formula & experiment & theory & remark & result \\
\hline
P63mc CdSe(0001)A on F-43m ZnTe(111)B & the interface of ZnTe with CdSe: valence band offset = 0.7 eV (ZnTe's edge is the higher, derived from conduction offset and gaps); the interface of ZnTe with CdSe (zincblende): conduction band offset = 1.22 eV (in size, film, type II alignment, x-ray photoelectron spectroscopy) & r2SCAN+rVV10 with HSE06 band edges & - & hole barrier from CdSe into ZnTe -0.73 eV; electron barrier from ZnTe into CdSe -1.30 eV \\
γ-AgI(110)/L-Mg$_{2}$NF(101) heterostructure, fit 2 & - & r2SCAN+rVV10 with HSE06 band edges & - & hole barrier from AgI into Mg$_{2}$NF -0.645 eV; electron barrier from Mg$_{2}$NF into AgI -2.04 eV \\
orthorhombic InGaN$_{2}$(100) [wurtzite (11-20)]/orthorhombic LaYO$_{3}$(110) heterostructure & - & r2SCAN+rVV10 with HSE06 band edges & - & hole barrier from InGaN$_{2}$ into LaYO$_{3}$ 1.45 eV; electron barrier from LaYO$_{3}$ into InGaN$_{2}$ -3.31 eV \\
Fm-3m MgO(100) on I4mm Pb2ZrTiO6(110) [perovskite (100)] & - & r2SCAN+rVV10 with HSE06 band edges & - & hole barrier from MgO into Pb$_{2}$ZrTiO$_{6}$ -0.68 eV \\
tetragonal PrOBr(001)/orthorhombic CsPbBr$_{3}$(010) heterostructure & - & r2SCAN+rVV10 with HSE06 band edges & 4f levels left out & hole barrier from PrOBr into CsPbBr$_{3}$ -1.98 eV; electron barrier from CsPbBr$_{3}$ into PrOBr 1.73 eV \\
rhombohedral CaCO$_{3}$(10-14)/α-SnWO$_{4}$(010) heterostructure, fit 3 & - & r2SCAN+rVV10 with HSE06 band edges & - & hole barrier from CaCO$_{3}$ into SnWO$_{4}$ -2.26 eV; electron barrier from SnWO$_{4}$ into CaCO$_{3}$ 3.09 eV \\
hexagonal GaN(10-10)/orthorhombic MgTi$_{2}$O$_{5}$(110) heterostructure & - & r2SCAN+rVV10 with HSE06 band edges & - & hole barrier from GaN into MgTi$_{2}$O$_{5}$ 1.31 eV; electron barrier from MgTi$_{2}$O$_{5}$ into GaN 0.06 eV \\
Pnnm PtO2(010) on Pnma YCrO3(001) & - & r2SCAN+rVV10 with HSE06 band edges & - & hole barrier from PtO$_{2}$ into YCrO$_{3}$ 0.661 eV; electron barrier from YCrO$_{3}$ into PtO$_{2}$ -1.66 eV \\